Simulation summary

According to DFT-r2SCAN, Ta2V3B6 in Cmmm has an absorptive part ε_2 of the complex permittivity for 633 nm light of 21.
According to DFT-r2SCAN, a (112)-oriented surface of tetragonal Ho5Tl3 in I4/mcm, tetragonal has a γ_surf of 1.05 J/m2.
According to r2SCAN+rVV10 with HSE06 band edges, interstitial H in SrIn2S4 in Fddd (in the growth that favours it most) has a defect formation energy at the valence band maximum (q = +1) of -0.38 eV and a defect formation energy at the valence band maximum (q = -1) of 4.01 eV.
According to DFT-HSE06, the (001) surface of Ba2Mn2OSe2F2 in I4/mmm (ending in half a plane of Se over Ba, from the bulk band edges) has an E_vac − E_CBM of 3.19 eV.
At the r2SCAN+rVV10 level, melt-quenched amorphous Ge23Sb18Se41Te18 (remark: a learned potential made the glass) shows a mass per unit volume of 5.07 g/cm3.
At the r2SCAN shifted to the HSE06 gap with spin–orbit coupling level, Rb3TaPo3Se in R3m shows a refractive index n (λ → ∞) of 2.40, a high-frequency dielectric constant of 5.75, a real part of the complex refractive index at 589 nm of 2.76, a birefringence in the long-wavelength limit of 0.181, a refractive-index anisotropy at 589 nm of 0.265 and a threshold energy for direct absorption of 1 per micrometer of 1.44 eV.
At the DFT-r2SCAN level, tetragonal Sr2Rh4PdSn3 in P-4m2, tetragonal shows a mean Bader charge on strontium atoms of 1.42 e, a mean Bader charge on rhodium atoms of -0.81 e, a mean Bader charge on palladium atoms of -0.43 e and a mean Bader charge on tin atoms of 0.28 e.
According to DFT-PBEsol, HfPd in Cmcm has a lowest zone-centre optic mode frequency (negative when imaginary) of 90.74 cm^-1.